Computed values

Calculations on InAsO4 (Pnma) with DFT-r2SCAN yield a mean atomic volume of 13.4 A^3/atom.